Na2SnSe3 (P21/c) | r2SCAN+rVV10 | unit cell volume: 655.9 Å³ | number of formula units Z: 4
CoPt (No. 164) | EAM (force field) | unit cell volume: 52.13 Å³ | number of atoms in the cell: 4
Ba2AlTe4 (No. 11) | HSE06 | unit cell volume (Z = 2): 520.0 Å³ | volume per atom: 37.14 Å³
CdPo (F-43m) | r2SCAN | unit cell volume (8 atoms): 307.8 Å³
Sr3Zn6Ga3PbGe2 (No. 42) | r2SCAN | unit cell volume (60 atoms): 1264 Å³ | volume per atom: 21.07 Å³
Ba2SrAl6Si2O16 (No. 5) | r2SCAN | unit cell volume: 786.8 Å³ | number of atoms in the cell: 54
Y9ZnGa2 (No. 65) | PBEsol+U | unit cell volume: 641.0 Å³ | number of formula units Z: 2
Ra2LaAsO6 (No. 225) | r2SCAN | unit cell volume (Z = 4): 613.7 Å³
Co2PdPt2 (No. 12) | PET-OMat-S (machine-learned potential) | unit cell volume (10 atoms): 138.3 Å³ | volume per atom: 13.83 Å³
YBiO4 (No. 141) | PBE | unit cell volume (Z = 4): 383.7 Å³
Zr5N4 (No. 87) | r2SCAN | unit cell volume: 242.3 Å³ | number of atoms in the cell: 18 | volume per atom: 13.46 Å³
Ru2P2S (No. 36) | r2SCAN+rVV10 | unit cell volume (20 atoms): 297.2 Å³
ZrAgZn (No. 187) | LDA | unit cell volume: 49.68 Å³ | number of atoms in the cell: 3 | volume per atom: 16.56 Å³
LaLuO3 (No. 187) | r2SCAN | unit cell volume: 100.2 Å³ | number of atoms in the cell: 5
beta-Ge3N4 (No. 176) | PBE | unit cell volume: 177.7 Å³ | number of atoms in the cell: 14
Pd3Al (No. 221) | mBEEF | unit cell volume: 56.89 Å³ | number of formula units Z: 1 | volume per atom: 14.22 Å³